Calculated properties

## tetragonal KMgAlSb2 (potassium magnesium aluminum antimonide) in I-4m2
HSEsol results
unit cell volume: 297.6 Å³
number of atoms in the cell: 10

## tetragonal Na-Bi compound NaBi in P4/mmm
PBE+D3 results
unit cell volume: 55.67 Å³
number of formula units Z: 1

## RhNiCu in Imm2
PET-OMat-S (machine-learned potential) results
unit cell volume (6 atoms): 74.36 Å³

## orthorhombic LiBF4·H2O in Pnna
DFT-r2SCAN results
unit cell volume: 672.5 Å³
number of formula units Z: 8
volume per atom: 9.340 Å³

## tetragonal Ni-Pt-Pd compound NiPt2Pd in P4/mmm
r2SCAN-L results
unit cell volume (Z = 1): 57.78 Å³

## tetragonal MgNiSi (magnesium nickel silicide) in P4/nmm
DFT-r2SCAN results
unit cell volume (Z = 2): 89.22 Å³
volume per atom: 14.87 Å³

## rhombohedral Ag2 Br2 K1 Li2 N1 in R-3m
PET-OMat-S (machine-learned potential) results
unit cell volume (hexagonal axes, 24 atoms): 499.9 Å³

## orthorhombic TiWMoSi6 (titanium tungsten molybdenum silicide) in Fmm2
TM results
unit cell volume: 483.9 Å³
number of atoms in the cell: 36
volume per atom: 13.44 Å³

## monoclinic Al3 As1 P1 Sb1 in Cm
DFT-HSE06 results
unit cell volume (Z = 4): 578.0 Å³

## orthorhombic Pd-Ni-Cd compound Pd3Ni3Cd2 in Pmmm
DFT-r2SCAN results
unit cell volume: 115.0 Å³
number of atoms in the cell: 8

## hexagonal Ba2Ga3Ge (barium gallium germanide) in P6/mmm
MACE-MPA-0 (machine-learned potential) results
unit cell volume: 340.9 Å³
number of atoms in the cell: 12
volume per atom: 28.41 Å³

## hexagonal WN (tungsten nitride) in P63/mmc
optB86b-vdW results
unit cell volume: 40.56 Å³
number of formula units Z: 2